{"formula": "VSnSe4", "sg": "P-3m1", "xc": "DFT-LDA", "remark": "another spin order may be lower", "total magnetic moment [μB per formula unit]": 1.10}
{"formula": "Fe5O8", "sg": "C2/m", "xc": "DFT (PBEsol)", "total magnetic moment [μB per formula unit]": 13.99}
{"formula": "N2O", "sg": "Pnma", "xc": "optB86b-vdW", "total magnetic moment [μB per formula unit]": 0.00}
{"formula": "AlBaSi5O2N7", "sg": "P1", "xc": "HSE06 hybrid DFT", "total magnetic moment [μB per formula unit]": 0.00}
{"formula": "Ir2SrS4", "sg": "Fd-3m", "xc": "r2SCAN meta-GGA", "total magnetic moment [μB per formula unit]": 0.00}
{"formula": "Ru2Mn2ScLuSi4", "sg": "C222", "xc": "optB88-vdW", "remark": "another spin order may be lower", "total magnetic moment [μB per formula unit]": 5.38}
{"formula": "NaVI4", "sg": "P-1", "xc": "r2SCAN+U+rVV10", "total magnetic moment [μB per formula unit]": 2.00}
{"formula": "Au2PbSb", "sg": "P-6m2", "xc": "r2SCAN meta-GGA", "total magnetic moment [μB per formula unit]": 0.00}
{"formula": "Zn3Ag2Ba", "sg": "Cmcm", "xc": "r2SCAN meta-GGA", "total magnetic moment [μB per formula unit]": 0.00}
{"formula": "HfMgF6", "sg": "Fm-3m", "xc": "r2SCAN meta-GGA", "total magnetic moment [μB per formula unit]": 0.00}
{"formula": "Na3RuO4", "sg": "P2/c", "xc": "r2SCAN meta-GGA", "total magnetic moment [μB per formula unit]": 0.00}
{"formula": "BiLuS3", "sg": "R3c", "xc": "r2SCAN+D4", "total magnetic moment [μB per formula unit]": 0.00}
{"formula": "Cu2YBa2F11", "sg": "P3_2", "xc": "r2SCAN meta-GGA", "total magnetic moment [μB per formula unit]": 0.00}
{"formula": "FeLi2SiS4", "sg": "Pmn2_1", "xc": "r2SCAN meta-GGA", "total magnetic moment [μB per formula unit]": 0.00}
{"formula": "CrLa3As5", "sg": "P6_3/mcm", "xc": "r2SCAN meta-GGA", "total magnetic moment [μB per formula unit]": 0.00}
{"formula": "ZnCdGe2O6", "sg": "R-3", "xc": "r2SCAN meta-GGA", "total magnetic moment [μB per formula unit]": 0.00}